Calculated properties

When Al₂GaInN₄ (C2/m) is calculated with PBEsol, the cell volume is 154.8 Å³, the number of atoms in the cell is 16 and the volume per atom is 9.674 Å³.